DFT-r2SCAN run on Pr5Ru19P12 (space group P-62m) finished: single-crystal elastic constant C11 = 329 GPa, single-crystal elastic constant C12 = 175 GPa, single-crystal elastic constant C13 = 151 GPa, single-crystal elastic constant C33 = 307 GPa, single-crystal elastic constant C44 = 125 GPa
r2SCAN+rVV10 run on C13H11BrN2O (space group P-1) finished: single-crystal elastic constant C11 = 11.5 GPa, single-crystal elastic constant C12 = 9.0 GPa, single-crystal elastic constant C13 = 10.2 GPa, single-crystal elastic constant C22 = 19.2 GPa, single-crystal elastic constant C23 = 7.9 GPa, single-crystal elastic constant C33 = 27.3 GPa
DFT-r2SCAN run on Cu2ZnO4 (space group I4_1/a) finished: single-crystal elastic constant C16 = -2.7 GPa
r2SCAN+U run on NiNbO4 (space group P2/c) finished: single-crystal elastic constant C46 = 6.1 GPa
r2SCAN+rVV10 run on C7H12O10PbS (space group P-1) finished: single-crystal elastic constant C45 = -7.5 GPa, single-crystal elastic constant C46 = -1.3 GPa, single-crystal elastic constant C56 = 2.2 GPa
r2SCAN+U run on CrF2 (space group P21/c) finished: single-crystal elastic constant C46 = -9.6 GPa
r2SCAN+rVV10 run on HfS3 (space group P2_1/m) finished: single-crystal elastic constant C11 = 120 GPa, single-crystal elastic constant C12 = 24.5 GPa, single-crystal elastic constant C13 = 11.3 GPa, single-crystal elastic constant C22 = 168 GPa, single-crystal elastic constant C23 = 19.2 GPa, single-crystal elastic constant C33 = 54.4 GPa
DFT-r2SCAN run on AgPdInO4 (space group Imma) finished: single-crystal elastic constant C11 = 181 GPa, single-crystal elastic constant C12 = 101 GPa, single-crystal elastic constant C13 = 103 GPa, single-crystal elastic constant C22 = 221 GPa, single-crystal elastic constant C23 = 135 GPa, single-crystal elastic constant C33 = 161 GPa